Computed values

| formula | symmetry | theory | result |
|---|---|---|---|
| orthorhombic NHS₇ | #62 | r2SCAN+rVV10 | Vzz(N) -10.4 ×10²¹ V/m²; ηQ(N) 0.43; magnitude of the N quadrupole coupling constant 5.14 MHz; N NQR frequency ν_NQR (highest line) 4.41 MHz; Vzz(H) 3.37 ×10²¹ V/m²; ηQ(H) 0.17 |
| orthorhombic La₂CoSi₃ | #69 | r2SCAN meta-GGA | Vzz(Co) -8.09 ×10²¹ V/m²; ηQ(Co) 0.83; magnitude of the Co quadrupole coupling constant 82.1 MHz; Co NQR frequency ν_NQR (highest line) 16.3 MHz |
| HfAg2Zn9 | R-3m | r2SCAN meta-GGA | Vzz(Hf) 12.6 ×10²¹ V/m²; ηQ(Hf) 0.00; magnitude of the Hf quadrupole coupling constant 1025 MHz; Hf NQR frequency ν_NQR (highest line) 220 MHz; Vzz(Ag) -0.07 ×10²¹ V/m²; ηQ(Ag) 0.00 |
| tetragonal SrTiPd₂ | #123 | r2SCAN meta-GGA | Vzz(Sr) -12.6 ×10²¹ V/m²; ηQ(Sr) 0.00; magnitude of the Sr quadrupole coupling constant 92.6 MHz; Sr NQR frequency ν_NQR (highest line) 15.4 MHz; Vzz(Ti) 2.29 ×10²¹ V/m²; ηQ(Ti) 0.00 |